GGA-PBE predicts that Cd1 La2 O6 Sn1 (P2₁/c) has a calculated smallest direct gap of 1.369 eV. Experiment gives SiC (cubic, F-43m) a smallest direct gap of 6.0 eV (300 K). GW (G0W0 from PBE) gives 2H-carborundum (P6₃mc) a calculated smallest direct gap of 4.994 eV. PBE0@PBE gives elpasolite caesium sodium bismuth chloride (with the lattice vectors of Cs₂AgBiCl₆) a calculated smallest direct gap of 5.604 eV. In the lab, unstrained BeTe (F-43m) shows a smallest direct gap of 4.1 eV (298 K). HSE06@PBE gives zinc-blende beryllium telluride (+0.75% equibiaxial strain in (001)) a calculated smallest direct gap of 4.383 eV. Measurements on ZnO (P63mc) find a band gap of 3.2 eV (300 K). WC predicts that zinc monoxide has a calculated smallest direct gap of 0.905 eV. HSE06 gives PbZrO3 (Pm-3m) (at 5 GPa) a calculated smallest direct gap of 3.484 eV. HSE06 predicts that half-Heusler ScNiSb (at a pressure of 5 GPa) has a calculated smallest direct gap of 1.702 eV. GGA-PBEsol predicts that Sc3TaO7 (C2221) (+0.8% biaxial strain in the (010) plane) has a calculated smallest direct gap of 3.449 eV.